Simulation summary

When orthorhombic SrCo₃P₃O₁₂ (#74) is calculated with r2SCAN+U, the vibrational entropy (50 K) is 15 J/(mol K), the vibrational entropy (100 K) is 72 J/(mol K), the vibrational entropy (200 K) is 201 J/(mol K), the vibrational entropy (298 K) is 315 J/(mol K), the vibrational entropy (600 K) is 576 J/(mol K) and the vibrational entropy (1000 K) is 798 J/(mol K).